First-principles data

HSE06 run on YTi2Rh3 in P4/mmm, on the lattice of YHf2Rh3 finished: theoretical E_gap = 0.00 eV
r2SCAN shifted to the HSE06 gap + spin-orbit coupling run on Te2Se in Pnnm finished: theoretical offset of the absorption onset above the band gap = 0.51 eV, lowest photon energy with direct absorption coefficient α_dir ≥ 10 μm⁻¹ = 1.22 eV, direct-transition absorption coefficient α(589 nm) = 66 per μm, η_max of an ideal 0.5 μm thick solar cell (direct transitions only) = 7.2 %
r2SCAN+rVV10 run on cerium tetraboride (CeB4) in P4/mbm, (211) slab finished: surface formation energy = 2.38 J m⁻²
r2SCAN run on Ti5C4N in R-3m finished: worst-axis ρ0λ = 21.5 ×10⁻¹⁶ Ω m²